Computed values

formula & space group & case & lab value & theory & remark & result \\
\hline
Pm-3m TaIr3(110) grown on P63/mmc InSe(0001) & - & - & - & r2SCAN+rVV10 & this method failed a lab check: work of separation & interfacial work of separation 1.25 J/m² \\
CdHg3Zn4Se8 & P3m1 & - & - & LDA & - & formation energy from the elements -0.45 eV atom⁻¹ \\
Fm-3m PbF2(110) on I-42d CuGaTe2(110) & - & - & - & r2SCAN+rVV10 & - & interfacial work of separation 0.590 J/m²; shortest film–substrate distance 1.89 Å; interface dipole (ID) -1.08 eV \\
Nd2MgCu2 & P4/mbm & - & - & r2SCAN & - & position of the reflectivity dip 490 nm; reflectivity at the dip 45 % \\
Zr2NbFe5B2 & P4/mbm & - & - & r2SCAN & - & formation energy from the elements -0.21 eV atom⁻¹ \\
NaErSe2 & R-3m & - & - & GW (G₀W₀@r2SCAN) & 4f levels left out & calculated bandgap 3.49 eV \\
MnSb2F12 & P-1 & - & - & r2SCAN+U+rVV10 & - & formation energy from the elements -2.59 eV atom⁻¹ \\
SrMg2IrGa & P4/mmm & - & - & r2SCAN & - & 5d orbital population per Ir atom (occupied states) 8.5; occupied Ir 5d band centre relative to E_F -2.94 eV; 4s orbital population per Ga atom (occupied states) 1.5; occupied Ga 4s band centre relative to E_F -6.48 eV; 4p orbital population per Ga atom (occupied states) 2.9; occupied Ga 4p band centre relative to E_F -2.55 eV \\
LaY4LiS8 & I-4 & - & - & PBEsol & - & Debye temperature from elastic constants 369.8 K \\
Ca3Zn8Al3 & Immm & - & - & r2SCAN & - & mean atoms-in-molecules (AIM) charge on Ca 1.36 e; mean atoms-in-molecules (AIM) charge on Zn -0.62 e; mean atoms-in-molecules (AIM) charge on Al 0.30 e \\
beta-Y2Si2O7 & C2/m & Ni on Y's site & - & r2SCAN with HSE06 band edges & - & (−2/−3) CTL above the VBM 6.57 eV \\
CaGaSb2 & P1 & - & - & the learned potential PET-MAD, at its own relaxed structure and not DFT's & - & MLIP-relaxed volume 30.09 Å^3/atom; ML-potential energy of formation for structures optimised with the same potential -0.516 eV atom⁻¹; formation energy with respect to competing phases, with relaxations and energies from the same ML interatomic potential 158 meV per atom \\
YNiO3 & R-3c & neutral Y vacancy, 40-atom cell & - & HSE12s & - & net magnetic moment of the simulation cell (spin only) 5 μ_B; highest spin moment of any atom 1.373 μ_B \\
CdZnSe2 & Pmn21 & fluorine substitutional on selenium, site 2a: 0 0.1 0.61 & - & r2SCAN+rVV10 with HSE06 band edges & - & ZPL (h⁺ capture at q = -1) 1.23 eV; Franck–Condon shift for hole capture at charge -1 0.57 eV; avg. phonon energy (h⁺ capture at q = -1) 19 meV; lower limit on the Huang–Rhys factor for hole capture by a center of charge -1 29.8; classical activation energy for non-radiative capture of a hole by the defect with charge -1 0.19 eV; photoluminescence peak energy for radiative recombination of a valence-band hole with the defect in charge state -1 0.66 eV \\
RhSb2 & P21/c & (001) surface, 9.0 Å film & - & PET-OMat-S+D3(BJ) (machine-learned potential) & - & specific surface energy 1.24 J/m² \\
C10H12O14Y2 & P-1 & - & - & r2SCAN+rVV10 & - & electric field gradient V_zz at Y -3.95 ×10²¹ V/m²; EFG asymmetry parameter η at the Y site 0.71 \\
Zr2N2Se & P63/mmc & under 12 GPa pressure & - & r2SCAN & - & lowest optical phonon frequency at Γ (imaginary shown as negative) 85.85 cm^-1 \\
Sr2Ir4Ge3Sb & P-4m2 & - & - & r2SCAN & - & elastic stiffness constant C11 183 GPa; elastic stiffness constant C12 111 GPa; elastic stiffness constant C13 105 GPa; elastic stiffness constant C33 191 GPa; elastic stiffness constant C44 56.0 GPa; elastic stiffness constant C66 53.8 GPa \\
zinc-blende CdTe & F-43m & at 3 GPa & CdTe (F-43m) at ambient pressure: Debye temperature 160.8 K (from elastic constants, limit T to 0 K); CdTe (zincblende, F-43m) at ambient pressure: Poisson's ratio 0.41, longitudinal speed of sound 3.4 km/s (300 K), transverse speed of sound 1.7 km/s (300 K) & PBEsol & - & Poisson's ratio (Voigt–Reuss–Hill average) 0.394; longitudinal wave velocity of the polycrystalline aggregate 3.418 km/s; isotropic aggregate V_S 1.430 km/s; Debye temperature from elastic constants 151.5 K \\
TmZr3 & P63/mmc & - & - & r2SCAN & - & atomic volume 24.8 Å^3/atom \\
TaFe4Ni & F-43m & - & - & r2SCAN & - & shear modulus 96.8 GPa; Young's modulus E 248 GPa; Poisson coefficient 0.28; density 10.2 g/cm3; bulk modulus −V(∂P/∂V) 187 GPa; universal anisotropic index 0.39 \\
SrUHfS6 & P-31c & - & - & r2SCAN+rVV10 & - & atomic volume 26.2 Å^3/atom \\
Ba7Ti(BO3)6 & R-3 & at 600 K & - & r2SCAN & - & 50% thermal conductivity accumulation frequency at 100 nm grain size 40 cm^-1; 90% thermal conductivity accumulation frequency at 100 nm grain size 267 cm^-1 \\
MgLa2VO6 & R-3 & (11-20)-oriented surface, 5.5 Å slab & - & HSE06 & - & mean nearest-neighbour distance 1.951 Å; geometric slab thickness excluding atomic radii 5.107 Å; smallest interatomic separation 1.697 Å \\